Ag₃PdBa₂Sb₄ in #115 | N12 | electronic density of states near the Fermi level (within about 0.4 eV) 0.428 states/eV per atom
LiBC₄P₄ in #215 | PBEsol | ΔH_f 0.94 eV/atom
Ti3MoGa in C2/m | r²SCAN | ΔH_f -0.27 eV/atom
spinel CdCr2S4 in Fd-3m, on the r2SCAN structure | HSE06 (remark: on the structure from r²SCAN) | high-frequency dielectric constant 7.31; vs lab value: electronic permittivity = 7.84 (spinel, 300 K)